Simulation summary

Y<sub>3</sub>SbSe<sub>2</sub> [Immm, No. 71] by Eliashberg theory (on r²SCAN's linear response, with PBEsol's spin-orbit correction) -> Sommerfeld coefficient γ in r2SCAN, with any correction for spin-orbit coupling 8.93 mJ/(mol K²), superconducting temperature by anisotropic Eliashberg theory in r2SCAN, with any correction for spin-orbit coupling 0.9 K, electron-phonon coupling λ 0.48, superconducting temperature by isotropic Eliashberg theory 0.8 K, London penetration depth without defects in r2SCAN, with any correction for spin-orbit coupling 48 nm, coherence length without defects in r2SCAN, with any correction for spin-orbit coupling 914 nm